calcite-type vanadium borate
functional: DFT-PBE
bulk modulus K: 188 GPa

orthorhombic BaSrHfGeO6 [Pmmm, No. 47]
functional: r²SCAN+rVV10
ρ_calc: 7.48 g cm⁻³
decomposition energy (negative if stable): 45 meV atom⁻¹
atomisation energy per atom: 6.31 eV per atom

tetragonal Lu3BC3 [P4/mmm, No. 123]
functional: DFT-r2SCAN
theoretical E_g: 0.00 eV

BaSiH6 [R-3m]
functional: DFT-HSE06
theoretical E_g: 3.05 eV